Computed values

FeCo2Ni3 [C2/m] by PBEsol -> unit cell volume 126.1 Å³, number of atoms in the cell 12
ZnAu2Cl4 [I-42m] by PBEsol -> cell volume (14 atoms) 367.4 Å³
Pd3Mo [R-3m] by r2SCAN -> volume of the conventional unit cell (hexagonal axes, Z = 3) 180.0 Å³, volume per atom 15.00 Å³
thenardite-type Ag2SO4 by r2SCAN -> conventional cell volume 766.1 Å³, number of formula units Z 8, volume per atom 13.68 Å³